At the r²SCAN+rVV10 level, CH6CaN2O10Re2 [P-1] shows an effective density of states for holes at T = 300 K of 2.1e+21 cm^-3 and an E(VB) − E(VB−1) of 0.00 eV.
At the r²SCAN+U level, Bi25FeO39 [R3] shows an effective density of states for holes at T = 300 K of 1.8e+20 cm^-3, an E(VB) − E(VB−1) in the spin channel of the valence-band maximum of 0.00 eV and an energy distance to the opposite-spin VBM of 0.03 eV.
According to r²SCAN+rVV10, (CH₃NH₃)₂KRuBr₆ [P-3m1, #164] has an effective density of states for holes at T = 300 K of 3e+20 cm^-3, an E(VB) − E(VB−1) in the spin channel of the valence-band maximum of 0.00 eV and an energy distance to the opposite-spin VBM of 0.35 eV.
According to r²SCAN+U, MnSb₄O₆Cl₂ [P2₁2₁2₁, #19] has an effective density of states for holes at T = 300 K of 3.3e+20 cm^-3, an E(VB) − E(VB−1) in the spin channel of the valence-band maximum of 0.00 eV and an energy distance to the opposite-spin VBM of 0.07 eV.
According to r²SCAN+rVV10, Fr₂RuCl₆ [Fm-3m, #225] has an effective density of states for holes at T = 300 K of 1.2e+21 cm^-3, an E(VB) − E(VB−1) in the spin channel of the valence-band maximum of 1.16 eV and an energy distance to the opposite-spin VBM of 0.59 eV.